Simulation summary

Sr3Sn2O7 (Cmcm), O vacancy defect, site 4c at 0 0.68 0.25 by r2SCAN with HSE06 band edges (remark: further charges may be stable; The perfect crystal gains by a distortion that a defect or a carrier set off in another calculation, so it is probably unstable at 0 K, and these numbers are for the undistorted form) → (0/2+) defect level above the top of the valence band 2.90 eV, (0/2+) defect level below the bottom of the conduction band 1.19 eV
SrPt2CuSi2 (P-3m1) by r²SCAN → bulk modulus B 112 GPa
CuMnSnTe3 (P21/m) by HSE → computed band gap E_g 0.00 eV
magnesium selenate (Pnma), mobile holes (h⁺) by r2SCAN+SOC → (S²σ/τ)_max at room temperature 13 ×10¹⁰ W/(m K² s), (S²σ/τ)_max at T = 600 K 20 ×10¹⁰ W/(m K² s)
AgGa5Se4S4 (P-42m) by r²SCAN → max. EO coefficient r_ij 3.18 pm/V, maximum n³r 50.1 pm/V, maximum n³r/ε with ε along the applied field 5.40 pm/V
CaMnSb2 (P4/nmm), 121Sb Mössbauer effect by r2SCAN+rVV10 → average Mössbauer isomer shift (IS) referenced to InSb 0.00 mm/s
Fm-3m KBr(100) grown on R-3c RhF3(10-14) by r2SCAN+rVV10 with HSE06 band edges → band offset VBM(KBr) − VBM(RhF3) -0.629 eV, band offset CBM(KBr) − CBM(RhF3) 1.68 eV
C2/m Pt3Si(10-1)/Cmce P(010) junction by r2SCAN+rVV10 (remark: this method failed a lab check: work of separation) → work of separation 1.46 J m-2
MnCo4Pd (P3m1) by PET-OMat-S (machine-learned potential) (remark: without LO-TO splitting) → highest phonon wavenumber at q = 0 (without LO–TO splitting) 280 1/cm
Sr3Sc2O6 (Cmce), (101) surface by r²SCAN → surface formation energy 0.92 J m-2
Ti3Se5 (C2/c), +2.4% uniaxial strain along [010] by r²SCAN → near-Fermi-level density of states (DOS, window half-width ≈ 0.4 eV) 0.690 states/eV per atom, strain energy 3.530 meV/atom, σ_uniaxial (tensile > 0) 2.437 GPa
LaSc2AlN4 (R3m) by PET-OMAD-S (machine-learned potential) → lowest zone-centre optic mode frequency (negative when imaginary) 25.76 1/cm